crystal & space group & method & remark & result \\
\hline
grumiplucite (HgBi2S4) & C2/m & r²SCAN & - & cell volume V (28 atoms) 734.8 Å³; volume per atom 26.24 Å³ \\
fcc gold & - & WC & - & cell volume V (4 atoms) 68.55 Å³; volume per atom 17.14 Å³ \\
zinc carbodiimide & R3̄m & GGA-PBEsol & - & cell volume V (hexagonal axes, Z = 3) 125.8 Å³; volume per atom 10.48 Å³ \\
LaRh₂As₂ & C2/m & r²SCAN & - & cell volume V 194.0 Å³; number of formula units Z 2 \\
NaF & F-43m & PET-MAD-S 1.6 (machine-learned potential) & - & cell volume V 130.7 Å³; number of atoms in the cell 8 \\
USb2 & Pnma & GGA-PBEsol & - & cell volume V (12 atoms) 312.0 Å³; volume per atom 26.00 Å³ \\
Pt₂NiGa & I4/mmm & SevenNet-l3i5 (machine-learned potential) & - & cell volume V 114.3 Å³; number of formula units Z 2 \\
Ti₄Nb₃Al₉ & P4/mmm & PET-OMAD-S (machine-learned potential) & - & cell volume V 255.4 Å³; number of formula units Z 1 \\
Mn₂Pd₄InBi & C2/m & GGA-PBEsol & - & cell volume V (Z = 2) 263.3 Å³ \\
YAgSi & P6₃/mmc & PET-OMat-S (machine-learned potential) & - & cell volume V 124.4 Å³; number of formula units Z 2 \\
hexagonal GaTe & P63/mmc & r2SCAN+rVV10 & - & cell volume V (8 atoms) 243.4 Å³ \\
K2InGaS4 & I-4 & r²SCAN & - & cell volume V (16 atoms) 432.9 Å³ \\
GaInO₃ & Cm & MACE-MPA-0 (machine-learned potential) & - & cell volume V (Z = 4) 254.1 Å³ \\
CrPt₂ & Immm & r²SCAN & not the ground state; doubtful & cell volume V 83.66 Å³; number of atoms in the cell 6 \\
wurtzite GaAs & P63mc & PET-MAD-S 1.6 (machine-learned potential) & - & cell volume V 91.35 Å³; number of formula units Z 2; volume per atom 22.84 Å³ \\
V₄SnTe₈ & F4̄3m & SevenNet-l3i5 (machine-learned potential) & - & cell volume V 1470 Å³; number of atoms in the cell 52 \\